{"compound": "Au4InGa2(10-11) slab", "space_group": "R-3m, No. 166", "system": "3.6 Å thick layer", "method": "PBEsol", "vacuum work function [eV]": 4.6}
{"compound": "Ag2CdI4", "space_group": "I-42m", "method": "r²SCAN+D4", "static dielectric constant κ": 6}